DFT results

At the PBEsol level, MgAl3B8 in No. 12 shows a cell volume V of 412.7 Å³ and a number of atoms in the cell of 48.

At the r²SCAN level, V4SbSe8 in No. 216 shows a cell volume V of 1191 Å³ and a number of formula units Z of 4.

At the HISS level, Sn2Ge3SSe4 in No. 160 (remark: doubtful: it relaxed to a cell whose proportions differ from the given one's by over 8%) shows a cell volume V (hexagonal axes) of 751.1 Å³ and a number of formula units Z of 3.

According to r²SCAN+rVV10, CsTaS3 in No. 62 has a cell volume V (Z = 4) of 576.4 Å³ and a volume per atom of 28.82 Å³.

According to PBEsol, VPtAl2 in No. 123 has a cell volume V (4 atoms) of 56.20 Å³.

At the PBE level, Rb3IrO4 in Pmn21 shows a cell volume V of 355.2 Å³ and a number of formula units Z of 2.

At the r²SCAN level, ScSbO4 in No. 14 shows a cell volume V (Z = 2) of 141.8 Å³.

At the r²SCAN level, InSbTe2 in No. 227 shows a cell volume V (64 atoms) of 2054 Å³.

At the PBE+D4 level, Cd5STe4 in Cm shows a cell volume V (20 atoms) of 658.1 Å³ and a volume per atom of 32.90 Å³.

According to r²SCAN, Sr2FeH6 in No. 225 has a cell volume V of 405.7 Å³, a number of atoms in the cell of 36 and a volume per atom of 11.27 Å³.

According to r²SCAN, SiGe in No. 25 has a cell volume V of 171.2 Å³ and a number of atoms in the cell of 8.

At the r²SCAN level, MnPtSi in No. 189 shows a cell volume V (9 atoms) of 130.4 Å³.

At the PET-MAD-S 1.6+D3(BJ) (machine-learned potential) level, HgGa2S4 in Fmm2 shows a cell volume V (Z = 4) of 618.1 Å³.

At the RPBE level, B1 lithium fluoride shows a cell volume V of 71.40 Å³, a number of formula units Z of 4 and a volume per atom of 8.925 Å³.

At the r²SCAN level, Heusler Fe2VSi shows a cell volume V of 178.4 Å³ and a number of formula units Z of 4.

According to HSE06, EuHg in No. 221 has a cell volume V (2 atoms) of 61.68 Å³.